Compound & Symmetry & System & Method & Remark & Result \\
\hline
LiGaCl$_{4}$ & P2$_{1}$/c & p-type conduction & HSE06 + spin-orbit coupling & The holes are so heavy that they may hop rather than move in bands, which the calculation assumes & highest power factor over relaxation time (300 K) 7.8 ×10¹⁰ W/(m K² s); highest power factor over relaxation time (600 K) 11 ×10¹⁰ W/(m K² s); highest power factor over relaxation time (900 K) 10 ×10¹⁰ W/(m K² s) \\
BaNiC$_{2}$ & Amm2 & p-type conduction & HSE06 + spin-orbit coupling & - & highest power factor over relaxation time (300 K) 7.4 ×10¹⁰ W/(m K² s); highest power factor over relaxation time (600 K) 25 ×10¹⁰ W/(m K² s); highest power factor over relaxation time (900 K) 47 ×10¹⁰ W/(m K² s) \\
Na$_{3}$Ca$_{2}$TaO$_{6}$ & Fddd & electrons as charge carriers & r2SCAN + spin-orbit coupling & - & highest power factor over relaxation time (300 K) 8.3 ×10¹⁰ W/(m K² s); highest power factor over relaxation time (600 K) 16 ×10¹⁰ W/(m K² s); highest power factor over relaxation time (900 K) 19 ×10¹⁰ W/(m K² s) \\
YBO$_{2}$Se & Cmc2$_{1}$ & electrons as charge carriers & HSE06 + spin-orbit coupling & - & highest power factor over relaxation time (300 K) 11 ×10¹⁰ W/(m K² s); highest power factor over relaxation time (600 K) 30 ×10¹⁰ W/(m K² s); highest power factor over relaxation time (900 K) 51 ×10¹⁰ W/(m K² s) \\
BaPt(SO$_{4}$)$_{2}$ & C2/m & electrons as charge carriers & HSE06 + spin-orbit coupling & - & highest power factor over relaxation time (300 K) 21 ×10¹⁰ W/(m K² s); highest power factor over relaxation time (600 K) 28 ×10¹⁰ W/(m K² s); highest power factor over relaxation time (900 K) 33 ×10¹⁰ W/(m K² s) \\
Li$_{3}$NdSb$_{2}$ & P$\bar{3}$m1 & electrons as charge carriers & DFT-HSE06 & - & highest power factor over relaxation time (300 K) 9.9 ×10¹⁰ W/(m K² s); highest power factor over relaxation time (600 K) 31 ×10¹⁰ W/(m K² s); highest power factor over relaxation time (900 K) 61 ×10¹⁰ W/(m K² s) \\
SrB$_{2}$S$_{4}$ & P2$_{1}$/c & electrons as charge carriers & HSE06 + spin-orbit coupling & - & highest power factor over relaxation time (300 K) 9.0 ×10¹⁰ W/(m K² s); highest power factor over relaxation time (600 K) 15 ×10¹⁰ W/(m K² s); highest power factor over relaxation time (900 K) 16 ×10¹⁰ W/(m K² s) \\
ZnGeAsP & I2$_{1}$2$_{1}$2$_{1}$ & p-type conduction & r2SCAN + spin-orbit coupling & The undoped crystal's own electrons and holes change the coefficient by 10 μV/K or more up to 10¹⁸ per cm³ at 900 K, and the second set's often at heavier doping and lower temperature too. Those values hang on the gap, and on giving electrons and holes the same relaxation time. r2SCAN usually makes a gap too narrow. HSE06 gives these bands a gap of 1.60 eV & highest power factor over relaxation time (300 K) 11 ×10¹⁰ W/(m K² s); highest power factor over relaxation time (600 K) 36 ×10¹⁰ W/(m K² s); highest power factor over relaxation time (900 K) 69 ×10¹⁰ W/(m K² s) \\
Lu(SeO3)F & P21/m & electrons & r2SCAN + spin-orbit coupling & - & highest power factor over relaxation time (300 K) 6.2 ×10¹⁰ W/(m K² s); highest power factor over relaxation time (600 K) 16 ×10¹⁰ W/(m K² s); highest power factor over relaxation time (900 K) 26 ×10¹⁰ W/(m K² s) \\
SrGe$_{2}$O$_{5}$ & P$\bar{1}$ & p-type conduction & r2SCAN + spin-orbit coupling & - & highest power factor over relaxation time (300 K) 14 ×10¹⁰ W/(m K² s); highest power factor over relaxation time (600 K) 20 ×10¹⁰ W/(m K² s); highest power factor over relaxation time (900 K) 21 ×10¹⁰ W/(m K² s) \\
YNbO$_{4}$ & P2/c & electrons as charge carriers & r2SCAN + spin-orbit coupling & - & highest power factor over relaxation time (300 K) 11 ×10¹⁰ W/(m K² s); highest power factor over relaxation time (600 K) 20 ×10¹⁰ W/(m K² s); highest power factor over relaxation time (900 K) 24 ×10¹⁰ W/(m K² s) \\
Sr2(CN2)F2 & P-3m1 & holes & r2SCAN + spin-orbit coupling & The holes are so heavy that they may hop rather than move in bands, which the calculation assumes & highest power factor over relaxation time (300 K) 11 ×10¹⁰ W/(m K² s); highest power factor over relaxation time (600 K) 12 ×10¹⁰ W/(m K² s); highest power factor over relaxation time (900 K) 11 ×10¹⁰ W/(m K² s) \\
C₄H₅AgN₂ & P2₁/c & conduction-band electrons & r2SCAN + spin-orbit coupling & - & highest power factor over relaxation time (300 K) 18 ×10¹⁰ W/(m K² s); highest power factor over relaxation time (600 K) 31 ×10¹⁰ W/(m K² s); highest power factor over relaxation time (900 K) 35 ×10¹⁰ W/(m K² s) \\
ScInSnF$_{6}$ & P3m1 & electrons as charge carriers & r2SCAN + spin-orbit coupling & - & highest power factor over relaxation time (300 K) 12 ×10¹⁰ W/(m K² s); highest power factor over relaxation time (600 K) 29 ×10¹⁰ W/(m K² s); highest power factor over relaxation time (900 K) 37 ×10¹⁰ W/(m K² s) \\
Li$_{2}$SnSe$_{3}$ & Cc & electrons as charge carriers & r2SCAN + spin-orbit coupling & - & highest power factor over relaxation time (300 K) 6.6 ×10¹⁰ W/(m K² s); highest power factor over relaxation time (600 K) 16 ×10¹⁰ W/(m K² s); highest power factor over relaxation time (900 K) 25 ×10¹⁰ W/(m K² s) \\
SrAg$_{4}$Sb$_{2}$ & R$\bar{3}$m & electrons as charge carriers & r2SCAN + spin-orbit coupling & The undoped crystal's own electrons and holes change the coefficient by 10 μV/K or more up to 10²¹ per cm³ at 300 K, up to 10²¹ at 600 K and up to 10²¹ at 900 K, and the second set's often at heavier doping and lower temperature too. Those values hang on the overlap, and on giving electrons and holes the same relaxation time. r2SCAN can close a real gap. HSE06 gives these bands no gap & highest power factor over relaxation time (300 K) 2.9 ×10¹⁰ W/(m K² s); highest power factor over relaxation time (600 K) 8.8 ×10¹⁰ W/(m K² s); highest power factor over relaxation time (900 K) 16 ×10¹⁰ W/(m K² s) \\
Ag$_{2}$HgGeTe$_{3}$S & Cm & electrons as charge carriers & HSE06 + spin-orbit coupling & - & highest power factor over relaxation time (300 K) 5.9 ×10¹⁰ W/(m K² s); highest power factor over relaxation time (600 K) 20 ×10¹⁰ W/(m K² s); highest power factor over relaxation time (900 K) 35 ×10¹⁰ W/(m K² s) \\
Bi$_{3}$ScO$_{6}$ & P2$_{1}$/c & p-type conduction & HSE06 + spin-orbit coupling & - & highest power factor over relaxation time (300 K) 17 ×10¹⁰ W/(m K² s); highest power factor over relaxation time (600 K) 27 ×10¹⁰ W/(m K² s); highest power factor over relaxation time (900 K) 31 ×10¹⁰ W/(m K² s) \\
YAlTiO$_{5}$ & Pbam & p-type conduction & HSE06 + spin-orbit coupling & The holes are so heavy that they may hop rather than move in bands, which the calculation assumes & highest power factor over relaxation time (300 K) 11 ×10¹⁰ W/(m K² s); highest power factor over relaxation time (600 K) 12 ×10¹⁰ W/(m K² s); highest power factor over relaxation time (900 K) 14 ×10¹⁰ W/(m K² s) \\
Ba$_{2}$(NO$_{3}$)(OH)$_{3}$ & P$\bar{6}$2m & p-type conduction & HSE06 + spin-orbit coupling & - & highest power factor over relaxation time (300 K) 12 ×10¹⁰ W/(m K² s); highest power factor over relaxation time (600 K) 28 ×10¹⁰ W/(m K² s); highest power factor over relaxation time (900 K) 35 ×10¹⁰ W/(m K² s) \\
In2SnS & I-42d & electrons & HSE06 + spin-orbit coupling & - & highest power factor over relaxation time (300 K) 0.72 ×10¹⁰ W/(m K² s); highest power factor over relaxation time (600 K) 2.0 ×10¹⁰ W/(m K² s); highest power factor over relaxation time (900 K) 3.8 ×10¹⁰ W/(m K² s) \\
Bi$_{2}$O(SO$_{4}$)$_{2}$ & P$\bar{1}$ & p-type conduction & r2SCAN + spin-orbit coupling & The holes are so heavy that they may hop rather than move in bands, which the calculation assumes & highest power factor over relaxation time (300 K) 1.6 ×10¹⁰ W/(m K² s); highest power factor over relaxation time (600 K) 2.5 ×10¹⁰ W/(m K² s); highest power factor over relaxation time (900 K) 2.8 ×10¹⁰ W/(m K² s) \\
hexagonal SrNiO3 & P63/mmc & holes & r2SCAN+U + spin-orbit coupling & - & highest power factor over relaxation time (300 K) 5.5 ×10¹⁰ W/(m K² s); highest power factor over relaxation time (600 K) 14 ×10¹⁰ W/(m K² s); highest power factor over relaxation time (900 K) 28 ×10¹⁰ W/(m K² s) \\
Li$_{2}$SnF$_{6}$ & P4$_{2}$/mnm & electrons as charge carriers & r2SCAN + spin-orbit coupling & - & highest power factor over relaxation time (600 K) 9.9 ×10¹⁰ W/(m K² s); highest power factor over relaxation time (900 K) 17 ×10¹⁰ W/(m K² s) \\
ordered Cd$_{0.25}$Zn$_{0.75}$Se & P$\bar{4}$m2 & p-type conduction & r2SCAN + spin-orbit coupling & - & highest power factor over relaxation time (300 K) 7.2 ×10¹⁰ W/(m K² s); highest power factor over relaxation time (600 K) 19 ×10¹⁰ W/(m K² s); highest power factor over relaxation time (900 K) 32 ×10¹⁰ W/(m K² s) \\
CuGaOS & P2$_{1}$/c & electrons as charge carriers & HSE06 + spin-orbit coupling & - & highest power factor over relaxation time (300 K) 1.9 ×10¹⁰ W/(m K² s); highest power factor over relaxation time (600 K) 5.4 ×10¹⁰ W/(m K² s); highest power factor over relaxation time (900 K) 9.7 ×10¹⁰ W/(m K² s) \\
Ba(C$_{2}$H$_{2}$O$_{4}$)(C$_{2}$O$_{4}$)·2H$_{2}$O & C2/c & electrons as charge carriers & HSE06 + spin-orbit coupling & The electrons are so heavy that they may hop rather than move in bands, which the calculation assumes & highest power factor over relaxation time (300 K) 6.8 ×10¹⁰ W/(m K² s); highest power factor over relaxation time (600 K) 5.7 ×10¹⁰ W/(m K² s); highest power factor over relaxation time (900 K) 4.4 ×10¹⁰ W/(m K² s) \\
SrCuScSeS$_{2}$ & Cmcm & electrons as charge carriers & r2SCAN + spin-orbit coupling & The undoped crystal's own electrons and holes change the coefficient by 10 μV/K or more up to 10¹⁸ per cm³ at 900 K, and the second set's often at heavier doping and lower temperature too. Those values hang on the gap, and on giving electrons and holes the same relaxation time. r2SCAN usually makes a gap too narrow. HSE06 gives these bands a gap of 1.68 eV & highest power factor over relaxation time (300 K) 5.4 ×10¹⁰ W/(m K² s); highest power factor over relaxation time (600 K) 16 ×10¹⁰ W/(m K² s); highest power factor over relaxation time (900 K) 28 ×10¹⁰ W/(m K² s) \\
As2Se2S & R-3m & electrons & HSE06 + spin-orbit coupling & - & highest power factor over relaxation time (300 K) 9.7 ×10¹⁰ W/(m K² s); highest power factor over relaxation time (600 K) 38 ×10¹⁰ W/(m K² s); highest power factor over relaxation time (900 K) 77 ×10¹⁰ W/(m K² s) \\
Sr$_{2}$ZnAs$_{2}$ & Cmc2$_{1}$ & p-type conduction & r2SCAN + spin-orbit coupling & The undoped crystal's own electrons and holes change the coefficient by 10 μV/K or more up to 10¹⁸ per cm³ at 900 K, and the second set's often at heavier doping and lower temperature too. Those values hang on the gap, and on giving electrons and holes the same relaxation time. r2SCAN usually makes a gap too narrow. HSE06 gives these bands a gap of 1.12 eV & highest power factor over relaxation time (with a coefficient of at least 100 microvolt per K, 300 K) 3.4 ×10¹⁰ W/(m K² s) \\
ordered Sn$_{0.25}$Ge$_{0.75}$S & Pm & electrons as charge carriers & HSE06 + spin-orbit coupling & - & highest power factor over relaxation time (300 K) 8.7 ×10¹⁰ W/(m K² s); highest power factor over relaxation time (600 K) 28 ×10¹⁰ W/(m K² s); highest power factor over relaxation time (900 K) 56 ×10¹⁰ W/(m K² s) \\
MgAs$_{2}$ & I4$_{1}$22 & electrons as charge carriers & r2SCAN + spin-orbit coupling & - & highest power factor over relaxation time (with a coefficient of at least 100 microvolt per K, 300 K) 1.7 ×10¹⁰ W/(m K² s) \\